Simulation summary

* Ba3Si6O12N2 (P-3): DFT-r2SCAN average Ba vibrational frequency ωav 91 cm⁻¹, average Si vibrational frequency ωav 580 cm⁻¹, average O vibrational frequency ωav 490 cm⁻¹, average N vibrational frequency ωav 702 cm⁻¹
* Hg2NpO4 (P-1): r2SCAN+rVV10 average Hg vibrational frequency ωav 80 cm⁻¹, average Np vibrational frequency ωav 154 cm⁻¹, average O vibrational frequency ωav 361 cm⁻¹
* ZnGeAs2 (P-4m2): DFT-r2SCAN phonon band center 175 cm⁻¹, Debye temp. (from avg. phonon frequency) 337 K, max. phononic bandgap width 0 cm⁻¹, E_ZPE 32.6 meV/atom, constant-volume specific heat capacity at 298 K 0.323 J/(g K); vs experiment: ZnGeAs2 (I-42d): Debye temperature = 263 K (from elastic constants)
* CsK2Yb(PO4)2 (P-3m1): DFT-r2SCAN average Cs vibrational frequency ωav 67 cm⁻¹, average K vibrational frequency ωav 126 cm⁻¹, average Yb vibrational frequency ωav 140 cm⁻¹, average P vibrational frequency ωav 642 cm⁻¹, average O vibrational frequency ωav 466 cm⁻¹
* Ca2MnGaO5 (Pnma): r2SCAN+U average Ca vibrational frequency ωav 214 cm⁻¹, average Mn vibrational frequency ωav 283 cm⁻¹, average Ga vibrational frequency ωav 248 cm⁻¹, average O vibrational frequency ωav 396 cm⁻¹
* SrEr2O4 (Pnma): DFT-r2SCAN average Sr vibrational frequency ωav 144 cm⁻¹, average Er vibrational frequency ωav 144 cm⁻¹, average O vibrational frequency ωav 387 cm⁻¹
* Hg6Si2O7 (C2/m): DFT-r2SCAN average Hg vibrational frequency ωav 83 cm⁻¹, average Si vibrational frequency ωav 566 cm⁻¹, average O vibrational frequency ωav 455 cm⁻¹
* Ba4NdMn3O12 (R-3m): r2SCAN+U average Ba vibrational frequency ωav 86 cm⁻¹, average Nd vibrational frequency ωav 143 cm⁻¹, average Mn vibrational frequency ωav 316 cm⁻¹, average O vibrational frequency ωav 368 cm⁻¹
* BaSrMn2O6 (P6_3/mmc): r2SCAN+U average Ba vibrational frequency ωav 112 cm⁻¹, average Sr vibrational frequency ωav 118 cm⁻¹, average Mn vibrational frequency ωav 337 cm⁻¹, average O vibrational frequency ωav 417 cm⁻¹
* Ra2H2Te (I4/mmm): r2SCAN+rVV10 average Ra vibrational frequency ωav 63 cm⁻¹, average H vibrational frequency ωav 751 cm⁻¹, average Te vibrational frequency ωav 76 cm⁻¹
* Zn2Co3O8 (P-1): r2SCAN+U average Zn vibrational frequency ωav 173 cm⁻¹, average Co vibrational frequency ωav 358 cm⁻¹, average O vibrational frequency ωav 493 cm⁻¹
* La3PtO7 (Cmcm): DFT-r2SCAN average La vibrational frequency ωav 127 cm⁻¹, average Pt vibrational frequency ωav 188 cm⁻¹, average O vibrational frequency ωav 371 cm⁻¹